DFT results

BN (space group No. 194), carriers: holes
functional: PBEsol, with HSE06's band energies
percentage of hole resistivity due to acoustic phonon scattering (rounded to the nearest 5%): 40 %
valence-band DOS mass m*_DOS based on HSE06 band energies: 7.29 m_0